Calculated properties

According to HSE06 hybrid DFT, Al3As2Sb in I-4m2, #119 (pressure: 4 GPa) has a calculated VBM–CBM gap of 1.69 eV.

At the HSE06 hybrid DFT level, Al2GeO in I-42d shows a calculated VBM–CBM gap of 0.00 eV.

According to r2SCAN meta-GGA, W3MoN4 in Pmm2 has a calculated VBM–CBM gap of 0.00 eV.

According to HSE06 hybrid DFT, SrAs2S4 in P1, #1 has a calculated VBM–CBM gap of 2.09 eV.

According to PBE0, BaCaZnSb2 in Cmc21, #36 has a calculated VBM–CBM gap of 1.16 eV.

According to HSE06 hybrid DFT, Ba4AmIr3O12 in C2/m, #12 has a calculated VBM–CBM gap of 0.12 eV.

At the r2SCAN meta-GGA level, TaMoB3 in Cmcm, #63 shows a calculated VBM–CBM gap of 0.00 eV.

According to HSE06 hybrid DFT, Cs2PdAs2 in Cmcm, #63 has a calculated VBM–CBM gap of 1.48 eV.